| compound | space group | functional | result |
|---|---|---|---|
| cubic NaTh₃ | Pm-3m | PET-OMat-S (machine-learned potential) | volume of the unit cell (Z = 1) 128.3 Å³; volume per atom 32.07 Å³ |
| tetragonal Cs₂YbCl₄ | I4/mmm | MACE-MPA-0 (machine-learned potential) | volume of the unit cell 514.8 Å³; number of formula units Z 2; volume per atom 36.77 Å³ |
| Fe2GeO4 | Fd-3m | HSE06 | volume of the unit cell (56 atoms) 597.0 Å³ |
| NaLi3Cl4 | R-3m | HSEsol | volume of the unit cell (hexagonal axes, 24 atoms) 418.6 Å³ |